NbTe4 (space group P4/mcc) by r2SCAN+rVV10 => cell volume (10 atoms) 294.3 Å³, volume per atom 29.43 Å³
strontium lead plutonium oxide Sr2PbPuO6 (space group P21/c) by r2SCAN => volume of the conventional unit cell 320.8 Å³, number of atoms in the cell 20